Simulation summary

RbNaCu2Se2 in P-3m1, no. 164 by WC (remark: doubtful: the gap is so narrow that the bands may be inverted) → hole effective mass (harmonic mean over directions) 0.107 m_e
Sn2ZrF8 in C2/m, no. 12, 2D sheet, 2-layer by r2SCAN+rVV10 (remark: doubtful) → hole effective mass (harmonic mean over directions) 2.053 m_e
MgB2S4 in I4/m, no. 87 by PBEsol → hole effective mass (harmonic mean over directions) 0.623 m_e, Hill shear modulus 27.04 GPa, E_Hill 66.40 GPa, elastic stiffness coefficient c11 67.83 GPa, elastic stiffness coefficient c12 20.44 GPa
Cd3BeS2Te2 in Pm, no. 6 by r2SCAN → hole effective mass (harmonic mean over directions) 0.304 m_e